Computed values

barium lutetium molybdenum oxide (Ba$_6$Lu$_2$Mo$_3$O$_{18}$) (R$\bar{3}$m, #166)
functional: r2SCAN
effective mass of electrons: 2.10 m₀

ordered Hf$_{0.5}$Zr$_{0.5}$O$_2$ (Pc, #7), $\mathrm{W_{Hf}}$–$\mathrm{Al_{Zr}}$ pair, ordered alloy
functional: HSE06
remark: some electrons of Al_Zr–W_Hf(-4) may be the host's own; some electrons of W_Hf(-6) may be the host's own; W_Hf(-6) may not be converged; the host may rearrange around W_Hf(-6)
pair binding energy (positive = bound) for Fermi level at the conduction band minimum: -0.47 eV